- chalcopyrite zinc silicon diarsenide (I-42d), V_As defect, Δμ at the growth limit of lowest defect ΔH_f: r2SCAN with HSE06 band edges defect formation enthalpy with the Fermi energy at midgap 2.22 eV
- SrPdZn2 (Cmcm): r²SCAN unscreened Drude plasma energy 4.75 eV, lowest unscreened intraband plasma energy over electric-field directions 3.42 eV, energy of the lowest plasmon mode 10.42 eV, localised surface plasmon Q factor (−ε_1/ε_2) for 633 nm light 1.0, total solar absorptance of an opaque surface 32 %, fraction of daylight transmitted by a 10-nm-thick film 40 %
- tetragonal NbP2S8 (P-4n2): r²SCAN highest linear electro-optical (Pockels) coefficient 0.97 pm/V, (n³r)_max 9.79 pm/V, maximum electro-optic figure of merit n³r/ε (ε along the field) 1.63 pm/V
- monazite-type lanthanum orthoarsenate, calculated at 300 K: r²SCAN lattice contribution to the thermal conductivity along a within one grain of size 100 nm 2.6 W/m·K, b-axis lattice thermal conductivity of a single 100 nm grain 2.1 W/m·K, c-axis lattice thermal conductivity of a single 100 nm grain 2.3 W/m·K
- L12 VRh3, (111) plane strained biaxially by +0.8%: WC density of states within about 0.2 eV of the Fermi energy 0.615 states/eV per atom, average v_F 4.741 10⁵ m/s
- rhombohedral ordered In0.6Al0.4As0.6Sb0.4 (R3m), (10-10) plane strained biaxially by +3%: r²SCAN lowest optical-branch frequency at the BZ center (negative for an imaginary mode) 30.82 cm^-1
- PbZrO3(001) [Pbam]/ZnGa2O4(100) [Fd-3m]: r2SCAN+rVV10 with HSE06 band edges valence band step from ZnGa2O4 to PbZrO3 2.13 eV, conduction band step from ZnGa2O4 to PbZrO3 1.24 eV
- triclinic Ti2ON2 (P1): r²SCAN atomic volume 10.5 Å3/atom
- HfSe2(0001) [P-3m1]/MoSe2(0001) [P6_3/mmc]: r2SCAN+rVV10 with HSE06 band edges valence band step from MoSe2 to HfSe2 -0.522 eV, conduction band step from MoSe2 to HfSe2 -0.924 eV
- tetragonal Zn2InGa2(112) surface (I4/mmm), terminated by Zn over InGa2: r²SCAN directionally averaged tensile surface stress 1.4 N/m
- trigonal Sr2MgNiIn6 (P-3m1): r²SCAN plasma frequency 4.22 eV, RMS Fermi velocity 6.25 ×10⁵ m/s, bulk resistivity × electron mean free path 18.2 ×10⁻¹⁶ Ω m², plasma frequency along the direction where it is lowest 3.89 eV, ħω_p (max) 4.38 eV, product of resistivity and electron mean free path along the most favourable axis 17.7 ×10⁻¹⁶ Ω m²
- monoclinic RbFeCrTe3 (P2_1/m): r2SCAN+rVV10 formation energy -0.58 eV per atom